Computed values

According to r²SCAN, monoclinic intermetallic Ba2Rh2Sn (space group C2/c) has a Rh–Rh nearest-neighbor distance of 2.71 Å, a minimum rhodium–tin bond distance d_min of 2.73 Å and a minimum barium–rhodium bond distance d_min of 3.27 Å.
According to HSE06 + SOC, p-type conduction in B-ditantalum pentoxide has a Seebeck coefficient S at T = 300 K and doping concentration 1e+18 cm⁻³ of 677 uV/K, a Seebeck coefficient S at T = 300 K and doping concentration 1e+19 cm⁻³ of 479 uV/K, a Seebeck coefficient S at T = 300 K and doping concentration 1e+20 cm⁻³ of 285 uV/K and a Seebeck coefficient S at T = 300 K and doping concentration 1e+21 cm⁻³ of 115 uV/K.
At the r2SCAN+U level, monoclinic lithium strontium plutonium oxide (LiSr2PuO6) (space group P21/c) shows a modulus of the Pu atomic spin moment with SO coupling of 1.12 μB.
According to HSE06 + SOC, monoclinic germanium monoarsenide has an intrinsic thermopower along the most conductive direction at 600 K of 259 uV/K, an intrinsic thermopower along the most conductive direction at 900 K of 222 uV/K, a zero-doping Seebeck coefficient at 600 K in the second most conductive principal direction of -335 uV/K, a zero-doping Seebeck coefficient at 900 K in the second most conductive principal direction of -195 uV/K, an intrinsic S at T = 600 K along the principal axis with the smallest σ of -858 uV/K and an intrinsic S at T = 900 K along the principal axis with the smallest σ of -675 uV/K.